Computed values

R-3 ZnPdF6(01-12) with a R-3 ZnPtF6(01-12) overlayer | r2SCAN+rVV10 | work of interfacial separation: 1.11 J/m² | smallest cross-interface atomic separation: 2.01 Å | interface dipole Δ: -0.0159 eV
LaSc3Co [No. 221] | r2SCAN | interband part of Im ε(ω) at a photon energy of 3 eV: 12 | interband part of Im ε(ω) at a photon energy of 5 eV: 5.2
Na3As [No. 225] | r2SCAN | ⟨q_Bader⟩(Na): 0.77 e | ⟨q_Bader⟩(As): -2.32 e
TiCuAu2 [Pmmn] | r2SCAN | average volume per atom: 15.5 A^3/atom
Pd3Se2 [No. 63] | r2SCAN | stiffness matrix element C11: 158 GPa | stiffness matrix element C12: 102 GPa | stiffness matrix element C13: 111 GPa | stiffness matrix element C22: 172 GPa | stiffness matrix element C23: 105 GPa | stiffness matrix element C33: 194 GPa
Hf2TiP2 [No. 127] | r2SCAN | interband part of Im ε(ω) at a photon energy of 3 eV: 15 | interband part of Im ε(ω) at a photon energy of 5 eV: 11
Ge36As30Te34 glass | r2SCAN with HSE06's shift (remark: a learned potential made the glass) | refractive index at 1550 nm: 4.590
LaEu3Al8 [No. 160] | r2SCAN | electronic DOS at the Fermi energy: 0.52 per eV per atom
Sc2HfZr [No. 160] | r2SCAN | CIE 1976 lightness: 78 | CIELAB red-green coordinate a*: 2 | b* (CIELAB color): 3 | chroma C*: 4
Hf3ZrO8 [No. 1] | r2SCAN+D3(BJ)-ATM (remark: doubtful: it includes the strain energy of another functional's geometry) | formation energy per atom: -3.80 eV atom⁻¹
Sc4In [No. 87] | r2SCAN | magnetic polarization J: 0.25 T | degree of spin polarisation at the Fermi energy: 10 %
HfZrTi2N4 [Pmmm] | PBEsol | resistivity ρ at 300 K: 20.1 μΩ cm